Calculated properties

Compound	Symmetry	Case	Theory	Result	experimental value
YZr4O9	P1	-	DFT-r2SCAN	bulk modulus B_0 191 GPa	-
hexagonal La2O3	P-3m1	+1.2% shear strain between [0001] and [1-100]	DFT-HSE06	computed energy gap 5.3 eV	unstrained La2O3 (P-3m1): band gap = 5.7 eV
trigonal cesium sodium uranium chloride (CsNaUCl6)	P-31c	-	r²SCAN+U	energy above the ground-state hull 13 meV/atom; theoretical density 3.00 g/cm³	-
rhombohedral barium magnesium telluride (BaMgTe2)	R3m	-	DFT-r2SCAN	softest optical mode frequency at q = 0 (negative if unstable) 71.53 1/cm; average electronic part of the relative permittivity 6.619; isotropically averaged refractive index n(λ → ∞) 2.573; Δn (n_e − n_o) 0.152	-